AgInCl₄ (#112) was studied in r2SCAN+rVV10, where its hole effective mass in the ab plane equals 3.5 m₀ and its c-axis hole mass mh,c equals 5.9 m₀.
Within r2SCAN+rVV10, CaPbSn₂Cl₈ (#2) is found to have a hole effective mass along a direction 13° from [11̄0] of 1.1 m₀, an effective mass of holes at 11° to the ab-plane normal of 1.4 m₀ and a hole effective mass along a direction 15° from [110] of 4.7 m₀.